DFT results

| formula | space group | functional | result |
|---|---|---|---|
| monoclinic Ba2CeNbO6 | C2/m | r2SCAN+U shifted to the HSE06 gap | n∞ 2.03; optical permittivity ε_opt 4.13; n(589 nm) 2.09; long-wavelength birefringence 0.018; Δn at 589 nm 0.033; lowest photon energy with direct absorption coefficient α_dir ≥ 1 μm⁻¹ 4.41 eV |
| Cs3RuF6 | C2/m | r2SCAN shifted to the HSE06 gap | n∞ 1.55; optical permittivity ε_opt 2.39; n(589 nm) 1.56; long-wavelength birefringence 0.006; Δn at 589 nm 0.007; Abbe number Vd 48 |
| GdDyO2(OH)2 | Pm | r2SCAN shifted to the HSE06 gap | n∞ 1.86; optical permittivity ε_opt 3.45; n(589 nm) 1.88; long-wavelength birefringence 0.050; Δn at 589 nm 0.052; Abbe number Vd 49 |
| monoclinic Sr2Al2SiO7 | P2_1 | r2SCAN shifted to the HSE06 gap | n∞ 1.65; optical permittivity ε_opt 2.71; n(589 nm) 1.66; long-wavelength birefringence 0.008; Δn at 589 nm 0.008; Abbe number Vd 65 |
| tetragonal K8ZnTl10 | P4/nnc | r2SCAN shifted to the HSE06 gap | n∞ 4.24; optical permittivity ε_opt 18.0; n(589 nm) 3.75; long-wavelength birefringence 0.085; Δn at 589 nm 0.289; lowest photon energy with direct absorption coefficient α_dir ≥ 1 μm⁻¹ 0.57 eV |
| cubic Cs2AgCrI6 | Fm-3m | r2SCAN+U+rVV10 shifted to the HSE06 gap | n∞ 2.50; optical permittivity ε_opt 6.23; n(589 nm) 1.89; lowest photon energy with direct absorption coefficient α_dir ≥ 1 μm⁻¹ 1.62 eV; calculated absorption onset relative to the band gap 0.46 eV; lowest photon energy with direct absorption coefficient α_dir ≥ 10 μm⁻¹ 1.69 eV |
| orthorhombic Na5FeCl8 | Cmmm | r2SCAN+U+rVV10 shifted to the HSE06 gap | n∞ 1.68; optical permittivity ε_opt 2.84; n(589 nm) 1.74; long-wavelength birefringence 0.019; Δn at 589 nm 0.028; Abbe number Vd 16 |
| monoclinic SrBeGe2O6 | C2/c | r2SCAN shifted to the HSE06 gap | n∞ 1.70; optical permittivity ε_opt 2.88; n(589 nm) 1.72; long-wavelength birefringence 0.038; Δn at 589 nm 0.041; Abbe number Vd 51 |
| triclinic C20H20N6O8Zn | P-1 | r2SCAN+rVV10 shifted to the HSE06 gap | n∞ 1.83; optical permittivity ε_opt 3.33; n(589 nm) 1.88; long-wavelength birefringence 0.489; Δn at 589 nm 0.569; Abbe number Vd 18 |
| monoclinic C4H6S4 | P2_1/c | r2SCAN+rVV10 shifted to the HSE06 gap | n∞ 2.16; optical permittivity ε_opt 4.67; n(589 nm) 2.61; long-wavelength birefringence 0.424; Δn at 589 nm 0.864; lowest photon energy with direct absorption coefficient α_dir ≥ 1 μm⁻¹ 1.96 eV |
| cubic Na6CdBr2Cl6 | Fm-3m | r2SCAN+rVV10 shifted to the HSE06 gap | n∞ 1.64; optical permittivity ε_opt 2.70; n(589 nm) 1.67; Abbe number Vd 43; lowest photon energy with direct absorption coefficient α_dir ≥ 1 μm⁻¹ 5.72 eV; calculated absorption onset relative to the band gap 0.15 eV |
| antifluorite K2PdCl6 | - | r2SCAN shifted to the HSE06 gap | n∞ 2.03; optical permittivity ε_opt 4.14; n(589 nm) 2.22; lowest photon energy with direct absorption coefficient α_dir ≥ 1 μm⁻¹ 2.82 eV; calculated absorption onset relative to the band gap 0.58 eV; lowest photon energy with direct absorption coefficient α_dir ≥ 10 μm⁻¹ 2.96 eV |